vdW-DF-cx gives Ti3AlC2 in P63/mmc a unit cell volume (12 atoms) of 150.1 Å³.
r²SCAN predicts that zirconium niobium nickel nitride (Zr$_{3}$NbNi$_{2}$N) in No. 227 has a unit cell volume of 1733 Å³ and a number of atoms in the cell of 112.
LDA predicts that CGeSn$_{2}$ in No. 160 has a unit cell volume (hexagonal axes) of 261.8 Å³, a number of formula units Z of 3 and a volume per atom of 21.82 Å³.
GGA-PBE predicts that niobium sulfide (Nb$_{3}$S$_{5}$) in No. 1 has a unit cell volume of 295.2 Å³, a number of formula units Z of 2 and a volume per atom of 18.45 Å³.
r2SCAN+rVV10 predicts that cadmium aluminum antimonide (CdAl$_{3}$Sb$_{5}$) in No. 156 has a unit cell volume (Z = 8) of 2174 Å³.
LDA predicts that intermetallic Y$_{4}$Fe$_{4}$InGa in No. 12 has a unit cell volume of 374.1 Å³, a number of formula units Z of 2 and a volume per atom of 18.70 Å³.
r²SCAN predicts that intermetallic La$_{3}$Pt$_{4}$ in No. 71 has a unit cell volume (14 atoms) of 341.7 Å³.
HSE predicts that barium chromium sulfide (Ba$_{3}$Cr$_{2}$S$_{6}$) in No. 139 has a unit cell volume (Z = 2) of 556.4 Å³.
PET-OMat-S (machine-learned potential) predicts that CuPt-ordered AsGa$_{2}$Sb has a unit cell volume (hexagonal axes) of 322.9 Å³ and a number of formula units Z of 3.
r²SCAN predicts that lutetium niobium oxide (Lu$_{3}$NbO$_{7}$) in No. 20 has a unit cell volume of 560.6 Å³ and a number of atoms in the cell of 44.
r²SCAN predicts that Ca$_{3}$GeHfO$_{7}$ in No. 107 has a unit cell volume of 303.4 Å³ and a number of formula units Z of 2.
HSE predicts that Ba$_{3}$In$_{2}$O$_{16}$P$_{4}$ in No. 14 has a unit cell volume (50 atoms) of 724.5 Å³ and a volume per atom of 14.49 Å³.
r2SCAN+D3 gives cubic perovskite rubidium calcium fluoride a unit cell volume (5 atoms) of 87.05 Å³.
LDA predicts that Hg$_{3}$S$_{2}$Te in No. 139 has a unit cell volume of 265.5 Å³ and a number of atoms in the cell of 12.
vdW-DF-C09 gives Hg$_{2}$Mg$_{2}$S$_{3}$Te in No. 160 a unit cell volume (hexagonal axes, 24 atoms) of 630.2 Å³.
HSE predicts that MnS (manganese sulfide) in No. 186 has a unit cell volume of 88.92 Å³ and a number of formula units Z of 2.
HSE gives AsLaP$_{4}$ in No. 11 a unit cell volume (12 atoms) of 274.9 Å³.
r²SCAN predicts that copper palladium selenide (CuPd$_{2}$Se$_{2}$) in No. 72 has a unit cell volume of 335.2 Å³, a number of atoms in the cell of 20 and a volume per atom of 16.76 Å³.
HSE gives La2ZrTaGe2 in Immm a unit cell volume of 295.0 Å³ and a number of atoms in the cell of 12.
SevenNet-0+D3(BJ) (machine-learned potential) predicts that Te4O6ClF3 in P1 has a unit cell volume (14 atoms) of 205.9 Å³ and a volume per atom of 14.71 Å³.
HSE06+D3(BJ) predicts that indium aluminum telluride (InAlTe$_{3}$) in No. 12 has a unit cell volume (Z = 4) of 624.9 Å³.
MACE-MPA-0 (machine-learned potential) predicts that intermetallic CoAg in No. 166 has a unit cell volume (hexagonal axes) of 87.85 Å³ and a number of atoms in the cell of 6.
r²SCAN predicts that intermetallic TaNbNi in No. 46 has a unit cell volume (Z = 4) of 186.2 Å³ and a volume per atom of 15.52 Å³.
HSE gives WSe$_{3}$ (tungsten triselenide) in No. 57 a unit cell volume (16 atoms) of 744.2 Å³ and a volume per atom of 46.51 Å³.